First-principles data

According to r2SCAN, Cu₃RhSr₂Sb₄ (space group P4̄m2) has an EFG tensor eigenvalue Vzz for Sr of -1.01 ×10²¹ V/m², an electric field gradient asymmetry η at the strontium nucleus of 0.38, a Sr quadrupolar coupling constant CQ (absolute value) of 7.46 MHz, a position of the highest-frequency peak in the strontium NQR spectrum of 1.23 MHz, an EFG tensor eigenvalue Vzz for Rh of 1.24 ×10²¹ V/m² and an electric field gradient asymmetry η at the rhodium nucleus of 0.00.
According to r2SCAN, AlTi₁₀Sb₅ (space group I422) has an EFG tensor eigenvalue Vzz for Al of 2.80 ×10²¹ V/m², an electric field gradient asymmetry η at the aluminum nucleus of 0.00, an Al quadrupolar coupling constant CQ (absolute value) of 9.92 MHz and a position of the highest-frequency peak in the aluminum NQR spectrum of 2.98 MHz.